Q: What does r2SCAN+rVV10 give for RbTlTe (space group Pnma, orthorhombic)?
A: The magnetic moment is 0.00 μB per formula unit.

Task: estimate the r2SCAN result for Sr2YSbO6 (space group Fm-3m).
Answer: magnetic moment 0.00 μB per formula unit

Task: estimate the HSE06 result for TbMoO₄Cl (space group C2/m, monoclinic) (remark: 4f moments left out).
Answer: magnetic moment 0.00 μB per formula unit

Task: estimate the r2SCAN+rVV10 result for zirconium tin carbide MAX phase (space group P6₃/mmc, hexagonal).
Answer: magnetic moment 0.00 μB per formula unit

Q: What does HSE06 give for Fe₄NiAl₃ (space group Cmmm, orthorhombic) (remark: another spin order may be lower)?
A: The magnetic moment is 10.23 μB per formula unit.

Q: What does r2SCAN give for Lu8Si4O19(O2) (space group P1)?
A: The magnetic moment is 0.00 μB per formula unit.

Q: What does r2SCAN give for Hf4Co4Ge7 (space group I4/mmm)?
A: The magnetic moment is 0.00 μB per formula unit.

Task: estimate the r2SCAN+rVV10 result for Ba2MoO5 (space group Pnma).
Answer: magnetic moment 0.00 μB per formula unit